According to r2SCAN, YCu3Si2 (space group C2/m) has a shear modulus of 60.8 GPa, a Young's modulus of 157 GPa, a Poisson ratio of 0.29, a density of 6.13 g/cm³, a hydrostatic bulk modulus of 124 GPa and a universal anisotropy index of 0.61. According to r2SCAN+rVV10, monoclinic Cd1 Cu2 Pb1 S2 Te2 (space group C2, #5) has a shear modulus of 17 GPa and a Young's modulus of 48 GPa. At the r2SCAN level, hexagonal Ge2 La6 Rh1 (space group P-62m, #189) shows a shear modulus of 18.7 GPa, a Young's modulus of 50.2 GPa, a Poisson ratio of 0.34, a density of 6.95 g/cm³, a hydrostatic bulk modulus of 53.6 GPa and a universal anisotropy index of 0.22. At the r2SCAN level, AlTaO4 (space group Cmmm) shows a shear modulus of 134 GPa, a Young's modulus of 338 GPa, a Poisson ratio of 0.26, a density of 7.29 g/cm³, a hydrostatic bulk modulus of 231 GPa and a universal anisotropy index of 1.4. Experiment gives AlTaO4 (alumotantite, Pbcn) a density of 7.47 g/cm³. According to r2SCAN, monoclinic S1 Se2 Ta2 (space group P21/m, #11) has a shear modulus of 53.1 GPa, a Young's modulus of 132 GPa, a Poisson ratio of 0.24, a density of 9.38 g/cm³, a hydrostatic bulk modulus of 81.5 GPa and a universal anisotropy index of 0.44. According to r2SCAN, orthorhombic O3 Te1 Zn1 (space group Pbca, #61) has a shear modulus of 27.8 GPa, a Young's modulus of 71.7 GPa, a Poisson ratio of 0.29, a density of 5.56 g/cm³, a hydrostatic bulk modulus of 50.4 GPa and a universal anisotropy index of 1.7. When O3 Te1 Zn1 (Pbca) is measured, the density is 5.31 g/cm³ (experimental, not X-ray density). According to r2SCAN, orthorhombic Al2 In1 Pd1 Pt2 Zr3 (space group Amm2, #38) has a shear modulus of 68.2 GPa, a Young's modulus of 178 GPa, a Poisson ratio of 0.31, a density of 9.46 g/cm³, a hydrostatic bulk modulus of 153 GPa and a universal anisotropy index of 0.75. At the r2SCAN level, tetragonal Cu1 Ga4 Pt1 (space group P4/mmm, #123) shows a shear modulus of 32 GPa and a Young's modulus of 87 GPa.